First-principles data

- LaMnNiP2 (space group P4/nmm): r²SCAN+rVV10 total magnetic moment 0.00 μB/formula unit
- TaNb6Sb (space group Pm-3): DFT (r2SCAN) total magnetic moment 0.00 μB/formula unit